{"formula": "phenakite (beryllium silicate)", "xc": "r²SCAN", "volumetric mass density [g cm⁻³]": 2.97, "formation energy ΔEcp relative to the most competing phases [meV/atom]": -15, "atomization energy per atom [eV atom⁻¹]": 6.39, "experiment": "density 3 g/cm³ (phenazite, 298 K)"}
{"formula": "Cr2TiH6", "sg": "Immm", "xc": "r²SCAN", "volumetric mass density [g cm⁻³]": 4.31, "formation energy ΔEcp relative to the most competing phases [meV/atom]": 2, "atomization energy per atom [eV atom⁻¹]": 3.04, "Fermi-level density of states [per eV per atom]": 0.28}
{"formula": "PtRhRe", "sg": "Imm2", "xc": "r²SCAN", "volumetric mass density [g cm⁻³]": 18.67, "formation energy ΔEcp relative to the most competing phases [meV/atom]": 1, "atomization energy per atom [eV atom⁻¹]": 6.33, "Fermi-level density of states [per eV per atom]": 0.61}
{"formula": "Co15La2Br2", "sg": "P-3", "xc": "r²SCAN", "volumetric mass density [g cm⁻³]": 6.91, "formation energy ΔEcp relative to the most competing phases [meV/atom]": 62, "atomization energy per atom [eV atom⁻¹]": 4.58, "Fermi-level density of states [per eV per atom]": 0.62}
{"formula": "AuCa2Sb", "sg": "Fm-3m", "case": "no spin", "xc": "r2SCAN+rVV10", "volumetric mass density [g cm⁻³]": 6.42, "atomization energy per atom [eV atom⁻¹]": 3.77}
{"formula": "LiPt2B2", "sg": "I4/mmm", "xc": "r²SCAN", "volumetric mass density [g cm⁻³]": 11.87, "formation energy ΔEcp relative to the most competing phases [meV/atom]": 48, "atomization energy per atom [eV atom⁻¹]": 5.46, "Fermi-level density of states [per eV per atom]": 0.42}
{"formula": "MnVO3(SO4)", "sg": "P21", "xc": "r2SCAN+rVV10", "volumetric mass density [g cm⁻³]": 3.03, "atomization energy per atom [eV atom⁻¹]": 5.10}
{"formula": "PdBa2O3", "sg": "Immm", "xc": "r²SCAN", "volumetric mass density [g cm⁻³]": 6.78, "formation energy ΔEcp relative to the most competing phases [meV/atom]": -72, "atomization energy per atom [eV atom⁻¹]": 4.98}
{"formula": "TiBiSbO6", "sg": "P-31c", "xc": "r²SCAN", "volumetric mass density [g cm⁻³]": 6.71, "formation energy ΔEcp relative to the most competing phases [meV/atom]": 27, "atomization energy per atom [eV atom⁻¹]": 5.04}
{"formula": "Tl2Hg3Ge2Te8", "sg": "P222", "xc": "r2SCAN+rVV10", "volumetric mass density [g cm⁻³]": 7.22, "formation energy ΔEcp relative to the most competing phases [meV/atom]": 27, "atomization energy per atom [eV atom⁻¹]": 2.50}
{"formula": "ThMnAl2", "sg": "Cmcm", "xc": "r²SCAN", "volumetric mass density [g cm⁻³]": 6.64, "formation energy ΔEcp relative to the most competing phases [meV/atom]": 46, "atomization energy per atom [eV atom⁻¹]": 4.45, "Fermi-level density of states [per eV per atom]": 0.27}
{"formula": "BiPb2Eu3Li3", "sg": "P-6m2", "xc": "r²SCAN", "volumetric mass density [g cm⁻³]": 7.39, "formation energy ΔEcp relative to the most competing phases [meV/atom]": 18, "atomization energy per atom [eV atom⁻¹]": 2.84, "Fermi-level density of states [per eV per atom]": 0.32}